BiGaCrO6 (#102)
functional: DFT-r2SCAN
square root of the per-axis mean-square displacement (MSD) of Bi at 0 K: 0.027 angstrom
square root of the per-axis mean-square displacement (MSD) of Ga at 0 K: 0.037 angstrom
square root of the per-axis mean-square displacement (MSD) of Cr at 0 K: 0.036 angstrom
square root of the per-axis mean-square displacement (MSD) of O at 0 K: 0.054 angstrom

Nd3TmO6 (#148)
functional: DFT-HSE06
remark: 4f levels left out
calculated direct band gap: 5.57 eV
calculated fundamental gap including spin–orbit effects: 5.51 eV

KPd2O3 (R-3m)
functional: DFT-HSE06
ε_inf: 4.65
refraction index: 2.16
birefringence δ: 0.755
optical reflectivity at photon energies below E_g: 0.134
electronic contribution to the polarizability: 13.1 Å³ per formula unit

Cm(NO3)(SO4)·3H2O (#11)
functional: r2SCAN+rVV10
electron effective mass along the b axis: 2.6 m_0
m_e*[100]: 6.7 m_0

Y3Au2 (#127)
functional: DFT-r2SCAN
ΔE_f: -0.8 eV per atom

CsSr2Cl5 (#71)
functional: r2SCAN+rVV10
Cs-projected mean phonon frequency: 49 cm-1
Sr-projected mean phonon frequency: 121 cm-1
Cl-projected mean phonon frequency: 145 cm-1

Ca3LaSn4 (#25)
functional: MS2
magnetic moment: 0.0 μ_B/atom

Ti(TeO3)2 (#14)
functional: DFT-r2SCAN
average Ti Bader charge: 2.41 e
average Te Bader charge: 2.42 e
average O Bader charge: -1.21 e